r²SCAN+rVV10 gives non-crystalline Si0.67Zr0.17Al0.09Mg0.07O1.19N0.46 (remark: a learned potential made the glass; this method failed its lab check; its conductivities tend to be low) a Allen-Feldman thermal conductivity (100 K) of 0.425 W/(m K), a Allen-Feldman thermal conductivity (150 K) of 0.618 W/(m K), a Allen-Feldman thermal conductivity (200 K) of 0.758 W/(m K), a Allen-Feldman thermal conductivity (250 K) of 0.862 W/(m K), a Allen-Feldman thermal conductivity (400 K) of 1.05 W/(m K) and a Allen-Feldman thermal conductivity (500 K) of 1.11 W/(m K). r²SCAN+SOC predicts that mobile electrons in ordered BaSe0.75S0.25 in R-3m has a Seebeck coefficient at 900 K (doping 1e+18 per cm³) of -638 μV/K, a Seebeck coefficient at 900 K (doping 1e+19 per cm³) of -440 μV/K, a Seebeck coefficient at 900 K (doping 1e+20 per cm³) of -246 μV/K and a Seebeck coefficient at 900 K (doping 1e+21 per cm³) of -83 μV/K. LDA gives lithium indium telluride in P-3m1 (under uniaxial strain of -0.75% in the [11-20] direction) an energy relative to the unstrained cell of 0.298 meV/atom and a uniaxial stress, positive in tension of -0.437 GPa. r²SCAN+rVV10 shifted to the HSE06 gap predicts that Ba2SiTe2S2 in P21/m has a refractive index at long wavelengths of 2.40, an electronic permittivity of 5.76, a refractive index at 589 nm of 2.56, a birefringence at long wavelengths of 0.165, a birefringence at 589 nm of 0.230 and an onset of direct absorption at 1 per μm of 3.04 eV. r²SCAN predicts that Ag8Cu in P-31m has an absorption of a small sphere in water (400 to 700 nm) of 50 μm²/μm³ and an absorption of a small sphere in water (700 to 1350 nm) of 0.37 μm²/μm³. r²SCAN gives In3Te2 in R-3m (external pressure of 1 GPa) a lattice constant a of 4.338 Å, a lattice constant c of 27.74 Å, a density of 6.608 g/cm³, a mean distance to the nearest neighbour of 3.066 Å, a shortest distance from In to its first shell of neighbours of 3.042 Å and a longest distance from In to its first shell of neighbours of 3.163 Å. HSE06 gives NiAg8 in I4/mmm a volume of 16.9 Å³/atom. r²SCAN gives Ta2Eu4Na2K2O13 in C2/c a shear modulus of 45.5 GPa, a Young's modulus of 117 GPa, a Poisson ratio of 0.28, a density of 6.32 g/cm³, a hydrostatic bulk modulus of 87.6 GPa and a universal anisotropy index of 0.44.